Calculated properties

Compound	Space group	Theory	Result
KCuBr₂F	P2₁/m	r²SCAN+rVV10	unit cell volume (Z = 2) 228.1 Å³
WRu2Ni	P4/mmm	PET-OMat-S (machine-learned potential)	unit cell volume (4 atoms) 54.29 Å³
SiB	R3m	LDA	unit cell volume (hexagonal axes, Z = 6) 121.3 Å³
CoCu₃	Cmmm	PET-OMat-S (machine-learned potential)	unit cell volume (8 atoms) 92.39 Å³
Sr₃Ru₅O₁₅(O₂)	P-1	r2SCAN	unit cell volume (Z = 2) 702.0 Å³
LiAuI₃Br	Pc	r²SCAN+rVV10	unit cell volume (12 atoms) 378.5 Å³; volume per atom 31.54 Å³
Rb₇LiO₄	P-43m	MACE-MPA-0 (machine-learned potential)	unit cell volume 301.2 Å³; number of formula units Z 1; volume per atom 25.10 Å³
BaO	P4/nmm	SevenNet-0 (machine-learned potential)	unit cell volume 89.25 Å³; number of formula units Z 2
Hf2Mo3Si4	P41212	r2SCAN	unit cell volume (36 atoms) 553.3 Å³
Sc₂ZrAlN	P4/mmm	PBEsol	unit cell volume 83.97 Å³; number of atoms in the cell 5; volume per atom 16.79 Å³
YSF	P-6m2	LDA	unit cell volume (Z = 1) 47.50 Å³
CaLaPt₂Zn₂	P-3m1	HSE06	unit cell volume 130.0 Å³; number of atoms in the cell 6; volume per atom 21.67 Å³
Sn₄S₅Se₂Te	Cm	LDA	unit cell volume 595.1 Å³; number of formula units Z 2
Zr2N	P42/mnm	r2SCAN	unit cell volume 96.91 Å³; number of atoms in the cell 6; volume per atom 16.15 Å³
Ti₃Pt	P6₃/mmc	HSE06	unit cell volume 129.1 Å³; number of formula units Z 2; volume per atom 16.13 Å³
MoNiSi	F-43m	PBE	unit cell volume 176.0 Å³; number of formula units Z 4; volume per atom 14.66 Å³
PbLaZnNbO6	R3	PBEsol	unit cell volume (hexagonal axes, Z = 3) 386.1 Å³
LaYO₃	P3m1	SevenNet-l3i5+D3(BJ) (machine-learned potential)	unit cell volume 74.78 Å³; number of atoms in the cell 5; volume per atom 14.96 Å³
C10H12Br4O	P21	r²SCAN+rVV10	unit cell volume (54 atoms) 628.0 Å³
body-centered tetragonal ZnO	-	PBEsol	unit cell volume 99.26 Å³; number of atoms in the cell 8
Mg₂InSn	Cmmm	PBE	unit cell volume 191.0 Å³; number of atoms in the cell 8
Sc₅Sb₃Te₂	Immm	r²SCAN+rVV10	unit cell volume 504.0 Å³; number of formula units Z 2; volume per atom 25.20 Å³
AuIn₂	I4/mcm	PET-MAD-S 1.6 (machine-learned potential)	unit cell volume (12 atoms) 268.9 Å³; volume per atom 22.41 Å³
Lu2MgTe4	Fd-3m	r2SCAN	unit cell volume (56 atoms) 1894 Å³
Cs₂Ca₃(SO₄)₄	P2₁/c	r2SCAN	unit cell volume (Z = 2) 807.5 Å³
Nb6AlGa	Pm-3	r²SCAN+SOC	unit cell volume 138.3 Å³; number of formula units Z 1
BaRuIn3	Pm-3m	SOGGA	unit cell volume 134.5 Å³; number of formula units Z 1; volume per atom 26.91 Å³
CdHg₄ZnS₆	Cm	HSE06	unit cell volume (24 atoms) 594.3 Å³
HfZrO₄	P2₁2₁2	r2SCAN	unit cell volume 147.6 Å³; number of atoms in the cell 12; volume per atom 12.30 Å³
Mg₄SiSn	P4/mmm	rMS-RPBEl	unit cell volume (6 atoms) 144.4 Å³; volume per atom 24.07 Å³
TaPt₃	P-6m2	r²SCAN+SOC	unit cell volume 63.41 Å³; number of formula units Z 1; volume per atom 15.85 Å³
AgSn₂Bi	Cmcm	r²SCAN+rVV10	unit cell volume 407.4 Å³; number of atoms in the cell 16